Crystal, System, Method, Effective POP energy [meV], Input longitudinal modulus for the AMSET calculation [GPa]
double perovskite CuCs2SbBr6, "temperature: 300, carriers: electrons, doping: 19", DFT-r2SCAN, 16, 43